Computed values

Mg2Cd2S2TeSe (Pm); PET-OMat-S (machine-learned potential); unit-cell volume: 223.7 Å³; number of atoms in the cell: 8; volume per atom: 27.96 Å³